Computed values

TaRu(101)/ZnTe(100) junction
functional: r2SCAN+rVV10
remark: this method failed a lab check: work of separation
work of interfacial separation: 1.93 J/m2

WAl metallic glass (atomic ratio W:Al = 78:22)
functional: r²SCAN
remark: a learned potential made the glass
density (d): 15.457 g/cm³
mean coordination number: 12.648
average bond distance: 2.850 angstrom
formation energy relative to the pure elements: 0.277 eV per atom

EuIBr [Pnma], T/K = 600
functional: r2SCAN+rVV10
lattice contribution to the thermal conductivity along a within one grain of size 100 nm: 0.45 W m-1 K-1
lattice thermal conductivity along the b axis within a single 100 nm grain: 0.44 W m-1 K-1
phonon thermal conductivity in the c direction inside one 100 nm grain: 0.42 W m-1 K-1

C8H14Cl2N10 [P-1]
functional: r2SCAN+rVV10 shifted to the HSE06 gap
computed blueshift of the absorption onset from the bandgap: 0.16 eV
photon energy at which the direct absorption coefficient reaches 10 μm⁻¹: 3.05 eV
direct-transition absorption coefficient α(589 nm): 0.00 per μm